Compound & Space group & System & Functional & Remark & Result \\
\hline
Sc$_9$HfIn$_2$ & P4/mmm & - & DFT (r2SCAN) & metallic, and in good metals electrons carry most of the heat & bulk modulus divided by modulus of rigidity 1.61; v$_l$ 4.98 km s⁻¹; speed of sound (transverse waves) 2.90 km s⁻¹; mean sound speed 3.22 km s⁻¹; Debye temperature (Θ$_D$) 334 K; minimum lattice contribution to the thermal conductivity 0.73 W m-1 K-1 \\
Mo$_3$Ge/Si(111) metal-semiconductor junction & - & - & r²SCAN with HSE06 band edges & - & n-SBH 0.354 eV; p-SBH 0.765 eV \\
ScAsO4 & Pbcn & - & SevenNet-0 (machine-learned potential) & - & Debye temperature (elastic) 410.1 K \\
CeScCl$_5$ & P2$_1$/m & - & r²SCAN+U & - & electron effective mass along b 18 m₀ \\
Ga$_2$Te$_3$ & Cc & - & r²SCAN and r²SCAN+rVV10 & - & refractive index n$_b$ (E ∥ b) 3.100; refractive index for light polarized at θ = 75° from z and φ = 0° from x 3.109; refractive index for light polarized at θ = 15° from z and φ = 180° from x 3.246 \\
Mg2Zn3SeS4 & I-4m2 & at 600 K & DFT (r2SCAN) & - & lattice thermal conductivity along the a axis 6.8 W m-1 K-1; b-axis lattice thermal conductivity 6.8 W m-1 K-1; lattice thermal conductivity κ$_l$ in the c direction 3.9 W m-1 K-1 \\
Cs$_2$Mg$_2$Po$_3$ & C2/m & - & r²SCAN+rVV10 & - & energy offset between the first and second valence bands 0.39 eV \\
Cs2ZrTe3O12 & R-3m & - & DFT (r2SCAN) & - & E$_{hull}$ 0.0 meV atom⁻¹; E$_{coh}$ 4.45 eV per atom; crystallographic density D$_x$ 5.56 g cm⁻³; formation enthalpy with spin-orbit coupling -1.772 eV per atom \\
Ba$_2$Mg & P4/mmm & - & DFT (r2SCAN) & - & Re(ε) at 633 nm -3.0; imaginary part of the dielectric constant at a wavelength of 633 nm 10 \\
VRhGa$_2$ & Fm$\bar{3}$m & ISPIN = 1 & DFT (r2SCAN) & - & crystallographic density D$_x$ 8.78 g cm⁻³; E$_{coh}$ 4.18 eV per atom; DOS at E$_F$ 3.312 per eV per atom \\
ScAu8Al2 & C2/m & - & DFT (r2SCAN) & - & average net Bader charge per Sc atom 1.72 e; average net Bader charge per Au atom -0.69 e; average net Bader charge per Al atom 1.89 e \\
TlVCl$_4$ & I4$_1$/amd & - & r²SCAN+U+rVV10 shifted to the HSE06 gap & - & zero-frequency electronic refractive index 1.78; electronic part of the relative permittivity (ε$_{el}$) 3.16; optical constant n at 589 nm 1.83; birefringence Δn at long wavelengths 0.046; birefringence Δn at 589 nm 0.053; reciprocal dispersive power 20 \\
SrGa$_2$Ge$_2$O$_8$ & P2$_1$/c & nitrogen-on-oxygen substitution (N$_\text{O}$), site multiplicity 4, Wyckoff letter e, coordinates 0.26 0.63 0.0 & r²SCAN with HSE06 band edges & further charges may be stable & (3+/2+) defect level below the bottom of the conduction band 4.17 eV; (2+/+) defect level above the top of the valence band 1.23 eV; (2+/+) defect level below the bottom of the conduction band 3.92 eV; (+/0) defect level above the top of the valence band 1.27 eV; (+/0) defect level below the bottom of the conduction band 3.87 eV \\
ordered Hf$_{0.25}$Zr$_{0.75}$P & Pm$\bar{3}$m & - & DFT-LDA & - & formation energy per atom -1.43 eV per atom \\
CaPb$_2$SnTe$_4$ & P4/mmm & under biaxial strain of +1.2% in the (001) plane & DFT (r2SCAN) & - & lowest zone-center optical phonon frequency (negative if imaginary) -55.15 cm^-1 \\
Ta4BAs & P4/mcc & - & DFT (r2SCAN) & - & electric field gradient (EFG) V$_{zz}$ at tantalum nuclei -13.4 ×10²¹ V/m²; asymmetry parameter of the electric field gradient at Ta 0.77; absolute value of eQV_zz/h at the tantalum nucleus 1029 MHz; position of the highest-frequency peak in the tantalum NQR spectrum 207 MHz; electric field gradient (EFG) V$_{zz}$ at boron nuclei 1.16 ×10²¹ V/m²; asymmetry parameter of the electric field gradient at B 0.00 \\